Computed values

According to MGGAC, FrMnCl<sub>3</sub> (P6<sub>3</sub>/mmc, No. 194) (remark: not the ground state) has an electron effective mass of 1.80 mₑ.
According to r²SCAN+rVV10, IrBrF<sub>2</sub> (C2/m, No. 12) has an electron effective mass of 1.30 mₑ.
According to rev-vdW-DF2, Sc<sub>2</sub>S<sub>2</sub>Te (Immm, No. 71) has an electron effective mass of 0.53 mₑ.
At the r²SCAN+rVV10 level, TlDyIn2Cl6 (R3) shows an electron effective mass of 1.10 mₑ.
At the r²SCAN+rVV10 level, C<sub>10</sub>H<sub>4</sub>N<sub>2</sub>S<sub>2</sub> (P2<sub>1</sub>/c, No. 14) shows an electron effective mass of 2.38 mₑ.
At the r²SCAN level, Ba<sub>2</sub>Hg(BO<sub>3</sub>)<sub>2</sub> (C2/m, No. 12) shows an electron effective mass of 0.58 mₑ.
According to r²SCAN, α-GaF<sub>3</sub> has an electron effective mass of 0.51 mₑ.
At the r²SCAN+rVV10 level, Rb<sub>2</sub>K<sub>2</sub>BeP<sub>2</sub> (R-3m, No. 166) shows an electron effective mass of 0.33 mₑ.
At the r²SCAN+U level, FeTaO4 (Pnc2) shows an electron effective mass of 11.00 mₑ.
At the rVV10 level, C<sub>12</sub>H<sub>16</sub>CdN<sub>2</sub>S<sub>8</sub> (C2/m, No. 12) (+1.6% equibiaxial strain in (010)) shows an electron effective mass of 1.66 mₑ.
According to r²SCAN+rVV10, RbSn<sub>3</sub>Cl<sub>7</sub> (C2/m, No. 12) has an electron effective mass of 0.53 mₑ.
According to r²SCAN-L, F (C2/m, No. 12) has an electron effective mass of 1.95 mₑ.